## TiCo (Pm-3m)
BEEF-vdW results
orbital magnetic moment of the most magnetic element: 0.037 μB